We ran r²SCAN+DMFT at 600 K with a fixed double counting, paramagnetic, from the conductivity under 0.5 eV on DyFeSi3 (space group I4mm, #107) (double counting: fixed, bands: r2scan, kelvin: 600, wavelength: 5000) and found that its plasma energy of the conductivity under 0.5 eV by DMFT is 3.65 eV.